Computed values

At the r²SCAN level, TlAc2InO6 (space group P2_1/c) shows a mean Bader basin volume V_Bader of Tl of 15.1 Å³, a mean Bader basin volume V_Bader of In of 11.4 Å³, a mean Bader basin volume V_Bader of Ac of 21.4 Å³ and a mean Bader basin volume V_Bader of O of 14.0 Å³.